First-principles data

Q: What does PET-OMat-S (machine-learned potential) give for GdNb2Al4 (space group I4/mmm)?
A: The cell volume V (14 atoms) is 263.0 Å³.

Task: estimate the PET-OMat-S (machine-learned potential) result for orthorhombic RuPd2Pt6 (space group #71).
Answer: conventional cell volume 275.8 Å³ and number of atoms in the cell 18

Q: What does GFN1-xTB (tight binding) give for Co2Ni2GeSi3 (space group Pm)?
A: The unit-cell volume is 102.6 Å³ and the number of formula units Z is 1.

Task: estimate the PBEsol result for trigonal InAl5P3Sb3 (space group #156).
Answer: cell volume (12 atoms) 304.5 Å³

Task: estimate the r2SCAN+SOC result for tetragonal Li2ZnSiS4 (space group #121).
Answer: unit-cell volume 305.3 Å³ and number of atoms in the cell 16

Task: estimate the MACE-MPA-0 (machine-learned potential) result for orthorhombic ordered Hf0.5Ti0.5O2 (space group #30).
Answer: unit cell volume 138.8 Å³ and number of atoms in the cell 12

Task: estimate the r2SCAN result for tetragonal Zr2WN2 (space group #129).
Answer: cell volume V (10 atoms) 129.5 Å³ and volume per atom 12.95 Å³

Task: estimate the r2SCAN+SOC result for NaScCdH6 (space group P-6).
Answer: cell volume 89.51 Å³, number of atoms in the cell 9 and volume per atom 9.945 Å³

Task: estimate the MACE-MPA-0 (machine-learned potential) result for tetragonal Y4LiZn (space group #123).
Answer: unit cell volume 161.5 Å³ and number of formula units Z 1

Q: What does rVV10 give for trigonal Ge2P2Te5 (space group #164)?
A: The conventional cell volume is 248.9 Å³ and the number of formula units Z is 1.

Q: What does PBEsol give for cubic CaGaH5 (space group #216)?
A: The unit-cell volume (28 atoms) is 258.4 Å³.

Q: What does LDA give for cubic MnCo3 (space group #221)?
A: The unit-cell volume (Z = 1) is 39.04 Å³.

Task: estimate the PBEsol result for NdCu2Ge2 (space group I4/mmm).
Answer: unit cell volume (10 atoms) 169.6 Å³

Task: estimate the r2SCAN+rVV10 result for Mn2Zn3Sb4 (space group P21).
Answer: conventional cell volume (Z = 8) 1580 Å³

Q: What does r2SCAN give for EuNiGaAl3 (space group Cmcm)?
A: The unit-cell volume (Z = 4) is 422.9 Å³ and the volume per atom is 17.62 Å³.

Task: estimate the PBEsol result for trigonal VCrMo2C2N2 (space group #164).
Answer: unit cell volume 146.3 Å³ and number of atoms in the cell 16

Task: estimate the PBEsol result for cubic Zr2CuSe4 (space group #227).
Answer: cell volume V 1256 Å³ and number of formula units Z 8

Q: What does PBEsol give for In2SbGa6Al3P12 (space group C2)?
A: The cell volume V (48 atoms) is 1036 Å³.

Task: estimate the EAM (force field) result for rhombohedral Fe4Ni (space group #166).
Answer: unit cell volume (hexagonal axes) 171.2 Å³, number of atoms in the cell 15 and volume per atom 11.41 Å³

Task: estimate the PET-OMat-S (machine-learned potential) result for orthorhombic TlInPAs (space group #25).
Answer: volume of the conventional unit cell (Z = 1) 116.7 Å³

Q: What does r2SCAN give for half-Heusler TiIrSn?
A: The volume of the conventional unit cell (Z = 4) is 235.1 Å³.

Q: What does GFN1-xTB (tight binding) give for hexagonal SiC (space group #187)?
A: The unit cell volume (Z = 1) is 19.55 Å³.

Task: estimate the LDA result for tetragonal Li3PSe4 (space group #121).
Answer: conventional cell volume (16 atoms) 342.6 Å³ and volume per atom 21.41 Å³

Task: estimate the PBE result for tetragonal Ge (space group #96).
Answer: unit cell volume 258.6 Å³ and number of atoms in the cell 12